DFT results

[r2SCAN] TaAu3 (Pmmm): volume of the conventional unit cell = 69.84 Å³, number of formula units Z = 1
[PBEsol0] ordered MgAu2Se2.5S1.5 (P1): volume of the unit cell = 286.2 Å³, number of atoms in the cell = 14
[SevenNet-l3i5 (machine-learned potential)] Mg3HfMn2N6 (C2/m) (remark: not the ground state): conventional cell volume = 240.0 Å³, number of atoms in the cell = 24, volume per atom = 9.998 Å³
[r2SCAN] magnesium ditelluride (Pnnm): unit cell volume (6 atoms) = 183.2 Å³